When the point defect Si_Al (site 1 of 2) in Ga2AlP3 (No. 6) (sublattice concentration 1/4) is calculated with SCAN+rVV10 (remark: doubtful: it includes the strain energy of another functional's geometry), the energy of substitution is 2.04 eV.
When the point defect Zn_Pd in YPdAl5 (No. 123) (sublattice concentration 1/4) is calculated with r2SCAN+SOC, the energy of substitution is 2.69 eV.
When the point defect Pt_Au in Mg4La2PdAu (No. 38) (sublattice concentration 1/4) is calculated with r2SCAN meta-GGA, the energy of substitution is -0.86 eV.
When the point defect Pb_Al in In3Ga2AlAs6 (No. 6) (sublattice concentration 1/4) is calculated with HSE06 hybrid DFT (remark: doubtful: it includes the strain energy of another functional's geometry), the energy of substitution is 2.26 eV.
When Bi substituting for Sn in Zr6IrSn2 (P-62m) (1 in 6) is calculated with SevenNet-0 (machine-learned potential), the energy of substitution is 0.30 eV.
When the point defect Al_Pt (next to 12 Pt) in Pt7Pd (No. 225) (sublattice concentration 1/28) is calculated with MS-B86bl (remark: doubtful: it includes the strain energy of another functional's geometry), the energy of substitution is -3.06 eV.
We ran r2SCAN+rVV10 on the point defect Pb_Sn (3-fold site) in Sn3O4 (No. 14) (sublattice concentration 1/12) and found that its energy of substitution is 0.33 eV.
We ran r2SCAN meta-GGA on the point defect N_C (next to 6 V) in VTaCSi (No. 164) (sublattice concentration 1/8) and found that its energy of substitution is -0.88 eV.
We ran HSE06 hybrid DFT on the point defect Bi_Nb in rock-salt NbC (sublattice concentration 1/16) and found that its energy of substitution is 7.82 eV.
We ran HSE06 hybrid DFT on the point defect Sn_As in SrRh2As2 (No. 139) (sublattice concentration 1/10) and found that its energy of substitution is 0.57 eV.
When the point defect Ca_Mg in Mg2Ga (No. 194) (sublattice concentration 1/36) is calculated with MACE-MPA-0 (machine-learned potential), the energy of substitution is -0.44 eV.
We ran SevenNet-0+D3(BJ) (machine-learned potential) on Cl substituting for F in Cs3TeO3F3 (R3) (1 in 9) and found that its energy of substitution is 1.81 eV.